## Fe4Co8InGa3 in Pm-3m
r2SCAN results
net magnetic moment μ: 1.31 μB per atom

## CsF₃Fe in C2/c
r²SCAN+U results
net magnetic moment μ: 0.27 μB per atom
experiment: CsF3Fe (6H, P63/mmc): saturation moment per atom 0.262 μB

## CdO₅Zn₄ in Pca2₁
r2SCAN results
net magnetic moment μ: 0.00 μB per atom

## InNSr₄ in Cmcm
r²SCAN+rVV10 results
net magnetic moment μ: 0.02 μB per atom

## PrBr₃ (praseodymium bromide) in Cmcm
TASK results
net magnetic moment μ: 0.50 μB per atom

## ZrS (zirconium monosulfide) in P4/nmm
r2SCAN results
net magnetic moment μ: 0.00 μB per atom

## Mn2Ni2Au in P4/mbm
HSE06 results
net magnetic moment μ: 1.82 μB per atom

## Cd₆HMg₆P₂₃Sn₁₂ in P1
HSEsol results
net magnetic moment μ: 0.00 μB per atom